{"compound": "Ti₂Ge", "space_group": "P-62m, hexagonal", "method": "DFT-r2SCAN", "energy above the hull (EAH) [meV/atom]": 0.0, "cohesive energy per atom [eV per atom]": 5.09, "DOS at EF [per eV per atom]": 0.54, "bare electronic specific heat coefficient γ [mJ/(mol K²)]": 3.84, "density [g/cm^3]": 5.74}
{"compound": "Ti₂Nb₂Rh", "space_group": "I4/mmm, tetragonal", "method": "DFT-r2SCAN", "energy above the hull (EAH) [meV/atom]": 35, "cohesive energy per atom [eV per atom]": 5.90, "DOS at EF [per eV per atom]": 0.89, "bare electronic specific heat coefficient γ [mJ/(mol K²)]": 10.50, "density [g/cm^3]": 7.83}
{"compound": "Fe3Al", "space_group": "Immm", "method": "DFT-r2SCAN", "energy above the hull (EAH) [meV/atom]": 19, "cohesive energy per atom [eV per atom]": 4.57, "DOS at EF [per eV per atom]": 0.43, "bare electronic specific heat coefficient γ [mJ/(mol K²)]": 4.04, "density [g/cm^3]": 6.62, "measured": "Fe3Al (DO3, Fm-3m): density = 6.72 g/cm³ (listed for Cr-containing Fe3Al (about 5% Cr, minor Mo, Nb, Zr, B))"}
{"compound": "FeRhIrPd", "space_group": "P4mm, tetragonal", "method": "DFT-r2SCAN", "energy above the hull (EAH) [meV/atom]": 90, "cohesive energy per atom [eV per atom]": 5.38, "DOS at EF [per eV per atom]": 1.03, "bare electronic specific heat coefficient γ [mJ/(mol K²)]": 9.68, "density [g/cm^3]": 13.71, "formation energy with SOC [eV per atom]": -0.054}
{"compound": "ZrPt₇", "space_group": "I4/mmm, tetragonal", "method": "DFT-r2SCAN", "energy above the hull (EAH) [meV/atom]": 29, "cohesive energy per atom [eV per atom]": 6.25, "DOS at EF [per eV per atom]": 0.94, "bare electronic specific heat coefficient γ [mJ/(mol K²)]": 17.68, "density [g/cm^3]": 19.11, "formation energy with SOC [eV per atom]": -0.550}
{"compound": "Zr2TaMo3", "space_group": "R-3m", "method": "DFT-r2SCAN", "energy above the hull (EAH) [meV/atom]": 0.0, "cohesive energy per atom [eV per atom]": 6.17, "DOS at EF [per eV per atom]": 0.60, "bare electronic specific heat coefficient γ [mJ/(mol K²)]": 8.52, "density [g/cm^3]": 9.62, "formation energy with SOC [eV per atom]": -0.136}
{"compound": "La₄GePSe₂", "space_group": "P2/m, monoclinic", "method": "r2SCAN+rVV10", "energy above the hull (EAH) [meV/atom]": 0.0, "cohesive energy per atom [eV per atom]": 5.65, "DOS at EF [per eV per atom]": 0.27, "bare electronic specific heat coefficient γ [mJ/(mol K²)]": 5.20, "density [g/cm^3]": 5.89}
{"compound": "CaLaZn₄", "space_group": "Immm, orthorhombic", "method": "DFT-r2SCAN", "energy above the hull (EAH) [meV/atom]": 15, "cohesive energy per atom [eV per atom]": 2.33, "DOS at EF [per eV per atom]": 0.71, "bare electronic specific heat coefficient γ [mJ/(mol K²)]": 10.08, "density [g/cm^3]": 5.47}
{"compound": "Ti₂N₂F", "space_group": "I4/mmm, tetragonal", "method": "DFT-r2SCAN", "energy above the hull (EAH) [meV/atom]": 0.0, "cohesive energy per atom [eV per atom]": 6.29, "DOS at EF [per eV per atom]": 0.39, "bare electronic specific heat coefficient γ [mJ/(mol K²)]": 4.55, "density [g/cm^3]": 4.51}
{"compound": "Cs3IBr", "space_group": "P21/m", "method": "r2SCAN+rVV10", "energy above the hull (EAH) [meV/atom]": 76, "cohesive energy per atom [eV per atom]": 2.52, "DOS at EF [per eV per atom]": 0.21, "bare electronic specific heat coefficient γ [mJ/(mol K²)]": 2.45, "density [g/cm^3]": 3.19, "formation energy with SOC [eV per atom]": -1.464}
{"compound": "MgAgAl", "space_group": "Pnma, orthorhombic", "method": "DFT-r2SCAN", "energy above the hull (EAH) [meV/atom]": 27, "cohesive energy per atom [eV per atom]": 2.85, "DOS at EF [per eV per atom]": 0.28, "bare electronic specific heat coefficient γ [mJ/(mol K²)]": 2.01, "density [g/cm^3]": 4.83}
{"compound": "Ca₂ZnPb", "space_group": "Fm-3m, cubic", "method": "DFT-r2SCAN", "energy above the hull (EAH) [meV/atom]": 57, "cohesive energy per atom [eV per atom]": 2.63, "DOS at EF [per eV per atom]": 0.12, "bare electronic specific heat coefficient γ [mJ/(mol K²)]": 1.16, "density [g/cm^3]": 5.38, "formation energy with SOC [eV per atom]": -0.533}
{"compound": "Mg2Ag3Zn2", "space_group": "C2/m", "method": "DFT-r2SCAN", "energy above the hull (EAH) [meV/atom]": 40, "cohesive energy per atom [eV per atom]": 2.25, "DOS at EF [per eV per atom]": 0.25, "bare electronic specific heat coefficient γ [mJ/(mol K²)]": 4.13, "density [g/cm^3]": 7.11}
{"compound": "Nd3Tl5", "space_group": "Cmcm", "method": "DFT-r2SCAN", "remark": "4f levels left out", "energy above the hull (EAH) [meV/atom]": 0.0, "DOS at EF [per eV per atom]": 0.52, "bare electronic specific heat coefficient γ [mJ/(mol K²)]": 9.84, "density [g/cm^3]": 10.6, "formation energy with SOC [eV per atom]": -0.542}
{"compound": "Ra3AlO5", "space_group": "I4/mcm", "method": "DFT-r2SCAN", "energy above the hull (EAH) [meV/atom]": 48, "cohesive energy per atom [eV per atom]": 5.18, "DOS at EF [per eV per atom]": 0.48, "bare electronic specific heat coefficient γ [mJ/(mol K²)]": 10.17, "density [g/cm^3]": 7.92, "formation energy with SOC [eV per atom]": -2.721}
{"compound": "CaLa₃Ir₈", "space_group": "R3m, rhombohedral", "method": "DFT-r2SCAN", "energy above the hull (EAH) [meV/atom]": 5, "cohesive energy per atom [eV per atom]": 6.62, "DOS at EF [per eV per atom]": 0.82, "bare electronic specific heat coefficient γ [mJ/(mol K²)]": 23.2, "density [g/cm^3]": 14.7, "formation energy with SOC [eV per atom]": -0.717}
{"compound": "La₆SnSb₂Te₃", "space_group": "C2/m, monoclinic", "method": "r2SCAN+rVV10", "energy above the hull (EAH) [meV/atom]": 5, "cohesive energy per atom [eV per atom]": 5.13, "DOS at EF [per eV per atom]": 0.38, "bare electronic specific heat coefficient γ [mJ/(mol K²)]": 10.7, "density [g/cm^3]": 6.32, "formation energy with SOC [eV per atom]": -1.633}
{"compound": "Sc₄IrCu₃", "space_group": "R-3m, rhombohedral", "method": "DFT-r2SCAN", "energy above the hull (EAH) [meV/atom]": 0.0, "cohesive energy per atom [eV per atom]": 4.88, "DOS at EF [per eV per atom]": 0.70, "bare electronic specific heat coefficient γ [mJ/(mol K²)]": 13.28, "density [g/cm^3]": 6.93, "formation energy with SOC [eV per atom]": -0.509}
{"compound": "NiPu₂HfS₅", "space_group": "Cmc2₁, orthorhombic", "method": "DFT-r2SCAN", "energy above the hull (EAH) [meV/atom]": 10, "cohesive energy per atom [eV per atom]": 5.39, "DOS at EF [per eV per atom]": 0.09, "bare electronic specific heat coefficient γ [mJ/(mol K²)]": 1.89, "density [g/cm^3]": 8.41, "formation energy with SOC [eV per atom]": -1.775}
{"compound": "La₃Ir₂Ga₃", "space_group": "C2/m, monoclinic", "method": "DFT-r2SCAN", "energy above the hull (EAH) [meV/atom]": 73, "cohesive energy per atom [eV per atom]": 5.09, "DOS at EF [per eV per atom]": 0.41, "bare electronic specific heat coefficient γ [mJ/(mol K²)]": 7.76, "density [g/cm^3]": 8.74, "formation energy with SOC [eV per atom]": -0.757}
{"compound": "La₄GeBi", "space_group": "P2₁/m, monoclinic", "method": "DFT-r2SCAN", "energy above the hull (EAH) [meV/atom]": 93, "cohesive energy per atom [eV per atom]": 4.41, "DOS at EF [per eV per atom]": 0.73, "bare electronic specific heat coefficient γ [mJ/(mol K²)]": 10.32, "density [g/cm^3]": 7.19, "formation energy with SOC [eV per atom]": -0.746}
{"compound": "ScZr₂Co", "space_group": "Pnma, orthorhombic", "method": "DFT-r2SCAN", "energy above the hull (EAH) [meV/atom]": 64, "cohesive energy per atom [eV per atom]": 5.15, "DOS at EF [per eV per atom]": 0.88, "bare electronic specific heat coefficient γ [mJ/(mol K²)]": 8.32, "density [g/cm^3]": 5.88}
{"compound": "Pd8SiTe2", "space_group": "C2/m", "method": "DFT-r2SCAN", "energy above the hull (EAH) [meV/atom]": 43, "cohesive energy per atom [eV per atom]": 4.19, "DOS at EF [per eV per atom]": 0.34, "bare electronic specific heat coefficient γ [mJ/(mol K²)]": 8.8, "density [g/cm^3]": 10.39, "formation energy with SOC [eV per atom]": -0.362}
{"compound": "tetragonal LaC₂", "method": "DFT-r2SCAN", "energy above the hull (EAH) [meV/atom]": 0.0, "cohesive energy per atom [eV per atom]": 6.71, "DOS at EF [per eV per atom]": 0.33, "bare electronic specific heat coefficient γ [mJ/(mol K²)]": 2.34, "density [g/cm^3]": 5.26, "measured": "density = 5290 kg/m³ (CaC2 type)"}